Calculated properties

crystal	symmetry	theory	Sommerfeld constant [mJ/(mol K²)]
Co1 Ir1 Ru1 W1	Pmmm, No. 47	PBEsol+DMFT	5.100